First-principles data

ordered ZnSn$_{0.5}$Si$_{0.5}$O$_{3}$ (R3)
functional: MACE-MPA-0 (machine-learned potential)
conventional cell volume (hexagonal axes): 319.2 Å³
number of atoms in the cell: 30